{"formula": "B8 magnesium oxide", "xc": "r2SCAN meta-GGA", "unit-cell volume [Å³]": 37.44, "number of atoms in the cell": 4}
{"formula": "rhombohedral YInTeSe", "sg": "R3m", "xc": "r2SCAN meta-GGA", "conventional cell volume (hexagonal axes) [Å³]": 376.9, "number of formula units Z": 3}